DFT results

Zn3Te2Se (Cc) by r2SCAN+rVV10 and r2SCAN -> Fröhlich polaron constant α of conduction electrons 0.274, electron polaron binding energy Ep 7.5 meV, electron-polaron mass m_pol 0.12 m0, Fröhlich electron-phonon coupling parameter for holes 0.542, hole-polaron binding energy Eb 15 meV, average ħω_LO 27 meV
BaSr2MnO5 (No. 140) by hybrid DFT (HSE06) -> max abs(m) in Mn atomic spheres 2.33 Bohr magnetons
PtPd3Ag2, (001) slab, about 8 Å thick (on the ordered crystal's own axes) by DFT (PBEsol) -> density of states within about 0.2 eV of the Fermi energy 1.141 states/eV per atom
ordered Mg0.25Zn0.75Se (No. 215) by DFT (r2SCAN) -> longitudinal piezoelectric e constant maximised over direction 0.07 C m⁻², maximum d33 over all directions 1.0 pC/N, maximum shear piezoelectric coefficient d 1.8 pC/N, unsigned hydrostatic piezo coefficient dh 0.0 pC/N, max. longitudinal piezo voltage constant g 13.5 mV m/N, largest squared thickness coupling factor 0.1 %
Rb2Pt3S4 (No. 69), conduction electrons by r2SCAN with spin–orbit coupling -> (S²σ/τ)_max at T = 300 K 18 ×10¹⁰ W/(m K² s), (S²σ/τ)_max at T = 600 K 33 ×10¹⁰ W/(m K² s), (S²σ/τ)_max at T = 900 K 37 ×10¹⁰ W/(m K² s)
chalcopyrite CdSiAs2 by r2SCAN, quasi-harmonic to first order -> αc (300 K, r²SCAN) 0.7 10⁻⁶/K
Cu2SiSeS2 (No. 44) by B3LYP -> E_form -0.5 eV atom⁻¹
CuMgVO4 (No. 63) by DFT (r2SCAN) -> Fröhlich polaron constant α of conduction electrons 5.05, electron polaron binding energy Ep 271 meV, Fröhlich electron-phonon coupling parameter for holes 4.20, hole-polaron binding energy Eb 216 meV, average ħω_LO 49 meV
YRuP (No. 189) by DFT (r2SCAN) -> volume-normalised absorption cross-section of a small spherical particle in water over 400–700 nm 12 μm²/μm³, volume-normalised absorption cross-section of a small spherical particle in water over 700–1350 nm 5.6 μm²/μm³
CuSnF6 (P-1), at 300 K by DFT (r2SCAN) -> a-axis phonon thermal conductivity κph 4.0 W/mK, b-axis lattice thermal conductivity 3.2 W/mK, κph ∥ c 4.9 W/mK
cubic Si (100)/orthorhombic PtGeSe (010) by r2SCAN+rVV10 -> work per unit area to separate the interface into two free surfaces 1.83 J/m^2, minimum atom–atom distance between film and substrate 2.32 angstrom, potential step due to the interface dipole -0.32 eV
Magnéli phase Ti6O11 (No. 2) by r2SCAN+U -> elastic shear modulus 90 GPa, Young's modulus (Y) 234 GPa